Computed values

PET-OMAD, harmonic, on a structure that the potential relaxed and DFT didn't run on CuPSe3 (space group P-31m), element: Cu finished: one-dimensional root-mean-square displacement of copper at 298 K (MLIP) = 0.155 angstrom